At the r²SCAN with HSE06 band edges level, Si<sub>Zr</sub> in O8 Si1 Zr3 [I-42m] (site 4d at 0 0.5 0.25) shows a (+4/+3) CTL below the CBM of 5.42 eV. According to r2SCAN, Cr6MnFe [P4/mmm] has a spectral reflectance R(λ) at 450 nm of 53 %, a spectral reflectance R(λ) at 550 nm of 53 %, a spectral reflectance R(λ) at 633 nm of 52 % and a spectral reflectance R(λ) at 650 nm of 53 %. At the r2SCAN level, Ni<sub>Cu</sub> in Cu1 La4 Zn1 [P4/mmm] (1 in 4) shows a mean density of states in a window of roughly ±0.4 eV centred on E<sub>F</sub> of 1.227 states/eV per atom. At the r2SCAN level, B2 H10 In2 N2 O18 P4 [P-1] shows an electron effective mass m* of 0.62 m_0. According to r2SCAN, HfZr2Mn8Al [P3m1] has an E<sub>form</sub> of -0.2 eV atom⁻¹. According to DD-RSH-CAM with spin-orbit coupling, Li1 Nb1 O2 [P6<sub>3</sub>/mmc] has a theoretical DD-RSH-CAM direct–fundamental gap difference E<sub>g</sub>,dir − E<sub>g</sub> of 0.00 eV. At the r²SCAN+rVV10 level, the Cd8 Cu1 Sb15 (100) surface [P1] (remark: perhaps lowered by a distortion) shows a surface energy σ of 0.5 J/m^2. According to r2SCAN, Fe1 Pd3 [I4/mmm] has a nearest-neighbour Fe–Pd distance of 2.71 Å and a distance between nearest palladium atoms of 2.72 Å. At the r²SCAN+U level, Sr3CaCoO6 [R-3c] shows an elastic tensor component C<sub>11</sub> of 196 GPa, an elastic tensor component C<sub>12</sub> of 73.4 GPa, an elastic tensor component C<sub>13</sub> of 57.9 GPa, an elastic tensor component C<sub>33</sub> of 252 GPa, an elastic tensor component C<sub>44</sub> of 63.7 GPa and an elastic tensor component C<sub>14</sub> of 0.8 GPa. According to HSE06, the La2 Mg1 O6 Sn1 (11-20) surface [R-3] (8.5 Å film) has a surface electron affinity χ of 2.6 eV. At the r2SCAN level, Nb1 Ni1 Sn1 [F-43m] shows an unscreened Drude plasma frequency ħω_p of 3.44 eV, a ħω of the lowest plasmon of 16.19 eV, a fraction of incident sunlight absorbed by an opaque specimen of 52 %, a VLT (10 nm film) of 10 % and a mean imaginary part of the interband dielectric function from 800 to 2500 nm of 8.1. According to HSE06, Cr1 H2 Li2 O10 P2 V1 [P-1] has a theoretical lowest direct bandgap of 3.40 eV. According to r²SCAN+rVV10, Fd-3m LaNi2(110) on P63/mmc MnSb(10-10) has a work of separation W<sub>sep</sub> of 2.34 J/m^2, a shortest nearest-neighbour distance across the interface of 2.49 Å and a contact potential difference V<sub>CPD</sub> of -1.83 eV. At the PBEsol level, Cu1 Sc1 Zn1 Zr1 [P4mm] shows a Drude plasma frequency for light polarized in the basal plane of 2.845 eV, a ħω_p,c of 3.921 eV, a bulk resistivity × MFP, directional mean of 13.44 10⁻¹⁶ Ω m², a product of resistivity and electron mean free path in the ab plane of 15.83 10⁻¹⁶ Ω m², a ρλ product along [001] of 10.31 10⁻¹⁶ Ω m² and a Voigt-Reuss-Hill Poisson ratio ν<sub>VRH</sub> of 0.378. According to OFR2, Al2 Mg1 Y3 [P4/mmm] has a mean density of states in a window of roughly ±0.4 eV centred on E<sub>F</sub> of 0.588 states/eV per atom. At the r²SCAN+U+rVV10 level, TiBr3 [P-1] shows an elastic tensor component C<sub>24</sub> of 0.0 GPa, an elastic tensor component C<sub>25</sub> of 1.4 GPa, an elastic tensor component C<sub>26</sub> of 0.0 GPa, an elastic tensor component C<sub>34</sub> of -0.1 GPa, an elastic tensor component C<sub>35</sub> of -0.3 GPa and an elastic tensor component C<sub>36</sub> of 0.1 GPa. At the DD-RSH-CAM level, Ni<sub>Ag</sub> (site 4 of 4) in Ag4 Cd1 Ge2 S7 [Cc] (1 in 8) shows a theoretical widest gap in the density of states around E<sub>F</sub> of 1.976 eV, a theoretical gap between the highest occupied and lowest unoccupied levels of 1.976 eV, a total spin magnetic moment of the cell of 1 Bohr magnetons and a max. atomic spin moment m<sub>s</sub> of 1.002 Bohr magnetons. At the r²SCAN+rVV10 level, CaZnPBr [R-3m] shows an unsigned quadrupole coupling constant (QCC) of Br of 8.00 MHz and a highest Br NQR frequency of 4.00 MHz. According to r²SCAN+rVV10, Ni1 Se3 Si1 [C2/m] has an atomic volume of 23 Å³ per atom. According to r²SCAN+rVV10, I12 La6 Na1 Os1 [R-3] has an incompressibility of 17 GPa. According to r²SCAN with HSE06 band edges, Ca<sub>i</sub> in Ca3 N2 [R-3c] (remark: further charges may be stable) has a (+2/+1) CTL above the VBM of 1.64 eV, a (+2/+1) CTL below the CBM of 0.07 eV, a (+1/0) CTL above the VBM of 1.70 eV and a (+1/0) CTL below the CBM of 0.02 eV. At the r2SCAN level, Hf1 Mg5 [P4/mmm] shows a plasma frequency of 4.99 eV, an rms electron group velocity at E<sub>F</sub> of 7.22 ×10⁵ m/s, a ρλ of 15.0 ×10⁻¹⁶ Ω m², a lowest Drude plasma frequency of 3.87 eV, a maximum plasma energy ħω_p of 5.47 eV and a resistivity–mean free path product along the best axis of 12.8 ×10⁻¹⁶ Ω m². At the r2SCAN level, Ca1 Mg8 Ni4 [I4/mmm] shows a worst-axis resistivity scaling figure of merit ρ<sub>0</sub> × λ of 19.3 ×10⁻¹⁶ Ω m². At the r2SCAN level, Al4 Pt1 Ru3 [R-3m] shows an imaginary dielectric function ε<sub>2</sub> (interband only) at 3 eV of 11 and an imaginary dielectric function ε<sub>2</sub> (interband only) at 5 eV of 6.9.